formula  space group  functional  result
MoO3  P4mm  r2SCAN+rVV10  volume of the unit cell (Z = 1) 56.12 Å³
InSc<sub>2</sub>Te  R3m, rhombohedral  PBEsol  volume of the unit cell (hexagonal axes, 12 atoms) 294.1 Å³
PbSiGe<sub>2</sub>  P-4m2, tetragonal  r2SCAN  volume of the unit cell 416.5 Å³; number of atoms in the cell 16; volume per atom 26.03 Å³
Ga<sub>2</sub>Co<sub>5</sub>Mn  I4/mmm, tetragonal  PET-OMat-S (machine-learned potential)  volume of the unit cell 188.0 Å³; number of formula units Z 2; volume per atom 11.75 Å³
YInF6  Amm2  r2SCAN  volume of the unit cell 182.1 Å³; number of formula units Z 2
Sc<sub>2</sub>CaSi<sub>2</sub>O<sub>8</sub>  P-3c1, trigonal  PBE  volume of the unit cell (Z = 2) 386.3 Å³
AsO<sub>2</sub>  Pnma, orthorhombic  HSE06  volume of the unit cell (Z = 8) 351.8 Å³
InGa2BSb3P  Cm  PET-OMat-S (machine-learned potential)  volume of the unit cell 417.6 Å³; number of atoms in the cell 16
OsK<sub>3</sub>N<sub>3</sub>  Cmcm, orthorhombic  r2SCAN+rVV10  volume of the unit cell (Z = 4) 593.0 Å³
hexagonal LiO  P6<sub>3</sub>/mmc, hexagonal  HSE06  volume of the unit cell 64.14 Å³; number of atoms in the cell 8
antifluorite K<sub>2</sub>Te  -  PET-OMAD-S (machine-learned potential)  volume of the unit cell 530.0 Å³; number of atoms in the cell 12
Al<sub>2</sub>MgO<sub>4</sub> spinel  Fd-3m, cubic  r2SCAN  volume of the unit cell (Z = 8) 527.1 Å³